Simulation summary

Sn₂CdZnPb₄Te₈ (I4/mmm)
functional: GGA-PBEsol
cell volume (32 atoms): 988.8 Å³

ZnBi2O6 (Pnnm)
functional: r²SCAN
unit cell volume (Z = 2): 242.2 Å³

Ba3SrCa3 (R3)
functional: r²SCAN
unit-cell volume (hexagonal axes, Z = 3): 1147 Å³

Sc3TlC (Pm-3m)
functional: r²SCAN
unit cell volume: 93.35 Å³
number of formula units Z: 1

Ru₂CrY₂ (Immm)
functional: r2SCAN+rVV10
unit-cell volume (Z = 2): 191.3 Å³

RbScS2 (R-3m)
functional: r²SCAN
volume of the conventional unit cell (hexagonal axes, 12 atoms): 292.1 Å³

GeSiSO₃ (P1)
functional: MACE-MPA-0 (machine-learned potential)
unit cell volume: 105.3 Å³
number of atoms in the cell: 6

Pb₃Zr₄Hf₂C₄ (P6̄m2)
functional: r²SCAN
unit cell volume: 230.1 Å³
number of formula units Z: 1

ZnCoHf (P2₁/m)
functional: PET-OMat-S (machine-learned potential)
cell volume V (Z = 2): 90.72 Å³

rock-salt NaCl
functional: GGA-PBEsol
cell volume V (8 atoms): 176.4 Å³

SnZn₂Cu₄GeSe₈ (C2)
functional: r²SCAN
cell volume V (32 atoms): 719.3 Å³
volume per atom: 22.48 Å³

RbCsSbF₅ (Amm2)
functional: optB88-vdW
unit cell volume (Z = 4): 651.9 Å³

CoThCl6 (P42/mcm)
functional: r2SCAN+U+rVV10
conventional cell volume (16 atoms): 510.7 Å³

Li16Ni4SiO4(PO4)7 (P1)
functional: r2SCAN+U
cell volume (Z = 1): 643.2 Å³

NbTiSi2 (Amm2)
functional: PET-MAD-S 1.6 (machine-learned potential)
volume of the conventional unit cell (8 atoms): 119.8 Å³

Fe₅Mn₃ (R32)
functional: PET-OMat-S (machine-learned potential)
cell volume V (hexagonal axes): 270.5 Å³
number of atoms in the cell: 24
volume per atom: 11.27 Å³

ZrBaN₂ (P4/nmm)
functional: GGA-PBE
volume of the conventional unit cell: 147.4 Å³
number of atoms in the cell: 8

IrRu (R3̄m)
functional: GGA-PBEsol
unit cell volume (hexagonal axes): 82.23 Å³
number of formula units Z: 3

Ti2W3 (C2/m)
functional: EAM (force field)
conventional cell volume: 167.1 Å³
number of atoms in the cell: 10

2H-NbTe₂ (P6₃/mmc)
functional: rev-vdW-DF2
volume of the conventional unit cell: 157.2 Å³
number of formula units Z: 2
volume per atom: 26.20 Å³

BiTc₃Zr₄Sr (P4/nmm)
functional: r²SCAN
unit cell volume (Z = 2): 406.3 Å³

CoNiCu₂ (P4/mmm)
functional: GGA-PBEsol
cell volume V (4 atoms): 43.53 Å³

GaPd₆CaSr (Cm)
functional: HSE
unit cell volume (18 atoms): 338.2 Å³

SnSr₂F₈ (C2/m)
functional: GGA-PBEsol
cell volume V: 345.5 Å³
number of atoms in the cell: 22